{"compound": "HfSi2N4", "space_group": "P-3m1", "method": "r2SCAN", "crystallographic density Dx [g/cm³]": 6.18, "decomposition energy (negative if stable) [meV per atom]": 209, "E_coh [eV/atom]": 6.25}